DFT results

| Formula | Space group | Theory | Remark | Result |
|---|---|---|---|---|
| NbInF3 | Pm-3m, no. 221 | DFT (LDA) | doubtful: a missing or small moment may come from starting with too little spin, or none | volume of the conventional unit cell 73.91 Å³; number of formula units Z 1; volume per atom 14.78 Å³ |
| RuZn8 | I4/mmm, no. 139 | DFT-r2SCAN | - | unit cell volume 248.0 Å³; number of formula units Z 2 |
| SiO2 | I4/mcm | optB88-vdW | - | cell volume (12 atoms) 143.5 Å³; volume per atom 11.96 Å³ |
| AlVO3 | R3c, no. 161 | DFT-HSE06 | - | cell volume V (hexagonal axes, Z = 6) 278.4 Å³ |
| Sc3RhAl3Sn2 | P-62m | DFT-PBEsol | - | unit-cell volume 171.4 Å³; number of atoms in the cell 9; volume per atom 19.05 Å³ |
| Mg2ZnCd5O8 | Pm, no. 6 | DFT-r2SCAN | - | cell volume (16 atoms) 233.2 Å³; volume per atom 14.58 Å³ |
| NaNiF4 | P21/c, no. 14 | r2SCAN+rVV10 | - | cell volume (Z = 2) 139.6 Å³ |
| PtGeS4 | P2/m | r2SCAN+D3(BJ) | - | unit cell volume 115.7 Å³; number of atoms in the cell 6 |
| RuCoIrNiSi8 | Pmm2, no. 25 | DFT-PBEsol | - | unit cell volume (Z = 1) 165.9 Å³ |
| SbRh3 | Pm-3m | HISS | - | unit cell volume (4 atoms) 58.75 Å³ |
| GaGeSb | P-3m1, no. 164 | DFT (LDA) | - | cell volume 156.3 Å³; number of atoms in the cell 6 |
| InGaS2 | I4/mcm, no. 140 | DFT (LDA) | - | cell volume V 344.8 Å³; number of formula units Z 4 |
| HfAuAl | F-43m, no. 216 | optPBE-vdW | - | cell volume (12 atoms) 249.0 Å³ |
| epsilon-indium monoselenide | P-6m2, no. 187 | HSE06+D3 | - | unit cell volume (Z = 4) 240.5 Å³; volume per atom 30.06 Å³ |
| LaHfSbO6 | P-1, no. 2 | r2SCAN+rVV10 | - | conventional cell volume (18 atoms) 236.3 Å³ |
| MoW5Ir4Ni2 | Cm, no. 8 | DFT-PBEsol | - | volume of the unit cell 342.2 Å³; number of atoms in the cell 24 |
| Mg3Hg2O5 | I4/mmm, no. 139 | DFT-PBEsol | - | cell volume V 236.0 Å³; number of formula units Z 2; volume per atom 11.80 Å³ |
| bcc Fe | Im-3m | revPBE | - | unit cell volume 23.23 Å³; number of atoms in the cell 2 |
| Li2AcGaSe3S | Cm | r2SCAN+D3(BJ)-ATM+SOC | - | unit cell volume 367.1 Å³; number of formula units Z 2; volume per atom 22.94 Å³ |
| SiSH2 | P4/mmm, no. 123 | SCAN | - | conventional cell volume (Z = 1) 48.53 Å³; volume per atom 12.13 Å³ |
| SrScInCl6 | P-31c, no. 163 | r2SCAN+rVV10 | - | cell volume 547.0 Å³; number of formula units Z 2; volume per atom 30.39 Å³ |
| cubic diamond (carbon) | - | DFT (LDA) | - | unit cell volume 44.57 Å³; number of atoms in the cell 8 |
| InAlN2 | Pmn21, no. 31 | DFT (LDA) | - | unit-cell volume 99.88 Å³; number of formula units Z 2; volume per atom 12.48 Å³ |
| ScNbO4 | I41/a | BEEF-vdW | - | cell volume V (Z = 4) 272.8 Å³ |
| lithiophilite (lithium manganese phosphate) | - | DFT-PBEsol | not the ground state | cell volume V (28 atoms) 298.0 Å³ |
| iridium ditelluride (IrTe2) | P-3m1, no. 164 | PBE+D3(BJ) | - | cell volume 71.09 Å³; number of atoms in the cell 3; volume per atom 23.70 Å³ |
| In3GaSb4 | P-4m2, no. 115 | DFT-PBEsol | - | unit cell volume 264.8 Å³; number of formula units Z 1; volume per atom 33.10 Å³ |
| Nb3Ni3SnGeSi2 | Pm, no. 6 | PET-OMat-S (machine-learned potential) | - | conventional cell volume (Z = 1) 158.6 Å³; volume per atom 15.86 Å³ |
| HfIrGa5 | P4/mmm, no. 123 | DFT-r2SCAN | - | volume of the conventional unit cell (7 atoms) 118.0 Å³; volume per atom 16.85 Å³ |
| WZ indium arsenide | - | PBEsol+D3(BJ) | - | cell volume 111.4 Å³; number of atoms in the cell 4 |
| fcc nickel | - | DFT-PBE | - | unit cell volume 43.56 Å³; number of atoms in the cell 4 |
| alpha-cristobalite-like carbon dioxide | P41212, no. 92 | DFT-r2SCAN | - | unit cell volume 89.90 Å³; number of atoms in the cell 12 |